First-principles data

compound	symmetry	functional	result
C₁₇H₁₅BrO	P-1, no. 2	r²SCAN+rVV10	volume of the unit cell (Z = 2) 656.9 Å³
Sr2LaRuO6	R-3	PBE	volume of the unit cell (hexagonal axes, 30 atoms) 452.6 Å³; volume per atom 15.09 Å³
V	Pm-3n	vdW-DF3-opt2	volume of the unit cell 107.0 Å³; number of atoms in the cell 8; volume per atom 13.38 Å³
CdHgC₄N₄Se₄	I-4, no. 82	r2SCAN	volume of the unit cell 642.9 Å³; number of formula units Z 2
BeCd₃S₂Te₂	R3m, no. 160	SevenNet-l3i5 (machine-learned potential)	volume of the unit cell (hexagonal axes, Z = 3) 664.9 Å³
CdSnSb2	I-42d	r2SCAN	volume of the unit cell (Z = 4) 559.6 Å³; volume per atom 34.98 Å³
SrPtZn₄	P-6m2, no. 187	PBEsol	volume of the unit cell (Z = 1) 107.6 Å³
CsRb₂Pd₄Sn₂	Fmm2, no. 42	r²SCAN+rVV10	volume of the unit cell 1336 Å³; number of formula units Z 4
cubic SrZrO₃	-	CHGNet 0.3.0 (machine-learned potential)	volume of the unit cell 73.98 Å³; number of atoms in the cell 5
Ti₆GaN	R-3, no. 148	r2SCAN	volume of the unit cell (hexagonal axes) 364.8 Å³; number of formula units Z 3
Ba₂CaCrN₄	Pmmn, no. 59	r2SCAN	volume of the unit cell (Z = 2) 287.2 Å³; volume per atom 17.95 Å³
MgZnO₂	Pmmn, no. 59	PBE	volume of the unit cell 158.4 Å³; number of formula units Z 4
LaZnGa	P6₃/mmc, no. 194	PET-OMat-S (machine-learned potential)	volume of the unit cell (Z = 2) 141.3 Å³
MgRhCoSi	F-43m	r2SCAN	volume of the unit cell (16 atoms) 196.3 Å³; volume per atom 12.27 Å³
LiBiF₆	R-3, no. 148	PBEsol	volume of the unit cell (hexagonal axes) 327.3 Å³; number of atoms in the cell 24; volume per atom 13.64 Å³
Al5P2As3	I-4m2	PET-MAD-S 1.6 (machine-learned potential)	volume of the unit cell 438.7 Å³; number of atoms in the cell 20
YCuSe2	P3m1	r2SCAN	volume of the unit cell (Z = 1) 92.32 Å³
BaCrNb₄O₈	P4/m, no. 83	r2SCAN	volume of the unit cell (14 atoms) 174.6 Å³; volume per atom 12.47 Å³
SiGe	Cm, no. 8	PBEsol	volume of the unit cell 425.5 Å³; number of formula units Z 10
Hf₃ScBi₂	P-4m2, no. 115	r2SCAN	volume of the unit cell 142.6 Å³; number of atoms in the cell 6; volume per atom 23.76 Å³
Ta3V2B2	Cmmm	r2SCAN	volume of the unit cell 180.7 Å³; number of atoms in the cell 14
Li14N5	R-3m	r2SCAN	volume of the unit cell (hexagonal axes, Z = 3) 491.3 Å³; volume per atom 8.620 Å³
Ni	-	vdW-DF-cx	volume of the unit cell 42.16 Å³; number of atoms in the cell 4
Cs₃RhH₆	Fm-3m, no. 225	PBEsol	volume of the unit cell 724.6 Å³; number of atoms in the cell 40